Crystal & Symmetry & Theory & Result \\
\hline
Al₄Ga₂AsSb₅ & P3m1 & PET-OMat-S (machine-learned potential) & cell volume (12 atoms) 348.1 Å³ \\
WSnYbO₆ & P4mm & PBE & unit cell volume (Z = 1) 124.5 Å³; volume per atom 13.84 Å³ \\
Mg₃Pd₂ & P3̄m1 & LAK & volume of the unit cell 96.96 Å³; number of atoms in the cell 5; volume per atom 19.39 Å³ \\
ZnCo₇B₄ & Amm2 & r2SCAN & unit cell volume (24 atoms) 210.5 Å³ \\
Mo₂STe₃ & P3m1 & rev-vdW-DF2 & conventional cell volume 281.2 Å³; number of formula units Z 2; volume per atom 23.43 Å³ \\
MgSr₂O₂Cl₂ & C2/m & r2SCAN+rVV10 & unit cell volume 277.3 Å³; number of atoms in the cell 14 \\
BiTl₂Rb & Fm3̄m & CHGNet 0.3.0 (machine-learned potential) & cell volume V 576.8 Å³; number of formula units Z 4; volume per atom 36.05 Å³ \\
Au6AlSi & C2 & r2SCAN & cell volume V (48 atoms) 841.9 Å³; volume per atom 17.54 Å³ \\
ZrGeSi4N8 & I-4 & GFN1-xTB (tight binding) & unit cell volume 314.0 Å³; number of atoms in the cell 28; volume per atom 11.22 Å³ \\
CsAs₂F₇ & P2/c & r2SCAN & cell volume 370.6 Å³; number of formula units Z 2; volume per atom 18.53 Å³ \\
AlGa₂P₃ & P3m1 & CHGNet 0.3.0 (machine-learned potential) & cell volume V (6 atoms) 125.2 Å³ \\
WTa₂N₃ & R32 & vdW-DF2 & volume of the unit cell (hexagonal axes, Z = 3) 205.1 Å³; volume per atom 11.40 Å³ \\
wurtzite aluminum nitride & - & BLYP & volume of the unit cell 43.32 Å³; number of atoms in the cell 4 \\
VNb₇O₂₀ & Immm & PBEsol & unit cell volume (Z = 4) 1551 Å³; volume per atom 13.85 Å³ \\
InMg₃N₃ & P4₂/nmc & r2SCAN & unit cell volume 745.9 Å³; number of formula units Z 8; volume per atom 13.32 Å³ \\
BaI₂·H₂O & Pnma & r2SCAN & unit cell volume (24 atoms) 608.6 Å³ \\
LiZr3O6 & Cm & MACE-MPA-0 (machine-learned potential) & unit-cell volume (20 atoms) 258.0 Å³ \\
Zn₂CdMgSeS₃ & Cm & PBEsol & unit cell volume 353.9 Å³; number of formula units Z 2 \\
Ag₂AuCo & Pmm2 & PET-OMat-S (machine-learned potential) & unit-cell volume (4 atoms) 65.22 Å³; volume per atom 16.30 Å³ \\
InPOTeSe2 & P1 & SevenNet-l3i5 (machine-learned potential) & conventional cell volume 177.8 Å³; number of formula units Z 1 \\
thallium hexafluorophosphate & R3̄m & r2SCAN0 & unit cell volume (hexagonal axes, Z = 3) 361.7 Å³; volume per atom 15.07 Å³ \\
SrTeF6 & Fm-3m & PBEsol & unit-cell volume (32 atoms) 719.0 Å³ \\
cubic silicon hexaboride & - & PBE & cell volume 70.56 Å³; number of formula units Z 1 \\
Ti2MnRh2AuAlGa & I212121 & r2SCAN+rVV10 & unit cell volume (Z = 4) 449.5 Å³ \\
lead(II) bromide & Cmce & PBE & cell volume V (Z = 4) 511.0 Å³ \\
GaWHfC & P3̄m1 & PBEsol & cell volume V 115.1 Å³; number of formula units Z 2 \\
Re₂S₃Se & P1̄ & MACE-MPA-0+D3(BJ) (machine-learned potential) & unit cell volume 228.3 Å³; number of formula units Z 2 \\
Pb₂GeTe₃ & Immm & PET-MAD-S 1.6 (machine-learned potential) & unit cell volume (Z = 2) 389.0 Å³; volume per atom 32.41 Å³ \\
tetragonal silver indium selenide & - & PBEsol & cell volume (Z = 4) 437.0 Å³ \\
AlCu₃K₃F₁₂ & R3̄m & r2SCAN+rVV10 & conventional cell volume (hexagonal axes) 727.3 Å³; number of atoms in the cell 57 \\
InP & P63/mmc & GFN1-xTB (tight binding) & unit cell volume (4 atoms) 82.34 Å³ \\
Zn₃Cd₂Se₂Te₃ & Cm & PET-MAD-S 1.6+D3(BJ) (machine-learned potential) & volume of the unit cell 561.9 Å³; number of formula units Z 2 \\